DFT results

I3Rb (No. 62)
functional: r2SCAN+rVV10 and r2SCAN
hole polaron coupling constant (Froehlich alpha): 5.76
average LO phonon energy: 12 meV

ErAgW2O8 (C2/m)
functional: r2SCAN
hole polaron coupling constant (Froehlich alpha): 5.57
average LO phonon energy: 52 meV

Ge3Si13 (No. 1)
functional: r2SCAN
hole polaron coupling constant (Froehlich alpha): 0.001
polaronic binding energy of a hole: 0.019 meV
average LO phonon energy: 19 meV

K3TcO2(CN)4 (P-1)
functional: r2SCAN
hole polaron coupling constant (Froehlich alpha): 20.3
average LO phonon energy: 28 meV

C4O4Ru (No. 72)
functional: r2SCAN+rVV10 and r2SCAN
hole polaron coupling constant (Froehlich alpha): 3.64
polaronic binding energy of a hole: 152 meV
average LO phonon energy: 37 meV

CuLa4LiO8 (No. 65)
functional: r2SCAN
hole polaron coupling constant (Froehlich alpha): 4.47
polaronic binding energy of a hole: 252 meV
average LO phonon energy: 54 meV

O6Se2Th (No. 14)
functional: r2SCAN
hole polaron coupling constant (Froehlich alpha): 5.62
average LO phonon energy: 56 meV

Y-CsI3Sn
functional: r2SCAN+rVV10 and r2SCAN
hole polaron coupling constant (Froehlich alpha): 4.13
polaronic binding energy of a hole: 57 meV
polaronic hole mass: 2.0 m0
average LO phonon energy: 13 meV

Ba3S4I2 (C2/c)
functional: r2SCAN+rVV10 and r2SCAN
hole polaron coupling constant (Froehlich alpha): 4.96
polaronic binding energy of a hole: 101 meV
average LO phonon energy: 19 meV

BaSrSi4O4N4 (P1)
functional: r2SCAN
hole polaron coupling constant (Froehlich alpha): 6.80
average LO phonon energy: 53 meV

As4Ba5 (No. 64)
functional: r2SCAN+rVV10 and r2SCAN
hole polaron coupling constant (Froehlich alpha): 1.55
polaronic binding energy of a hole: 27 meV
polaronic hole mass: 0.90 m0
average LO phonon energy: 17 meV

Na2LiAlP2 (Cmce)
functional: r2SCAN
hole polaron coupling constant (Froehlich alpha): 1.83
polaronic binding energy of a hole: 67 meV
average LO phonon energy: 36 meV

AuLa3S7Sn (No. 173)
functional: r2SCAN
hole polaron coupling constant (Froehlich alpha): 1.98
polaronic binding energy of a hole: 59 meV
polaronic hole mass: 1.6 m0
average LO phonon energy: 29 meV

Ge2O7SrTi (No. 5)
functional: r2SCAN
hole polaron coupling constant (Froehlich alpha): 5.09
polaronic binding energy of a hole: 379 meV
average LO phonon energy: 68 meV

CoP2 (No. 14)
functional: r2SCAN
hole polaron coupling constant (Froehlich alpha): 0.177
polaronic binding energy of a hole: 9.4 meV
polaronic hole mass: 0.59 m0
average LO phonon energy: 53 meV

LaYF6 (P42/m)
functional: r2SCAN
hole polaron coupling constant (Froehlich alpha): 14.9
average LO phonon energy: 35 meV

Nd2O6W (No. 19)
functional: r2SCAN
hole polaron coupling constant (Froehlich alpha): 8.86
average LO phonon energy: 68 meV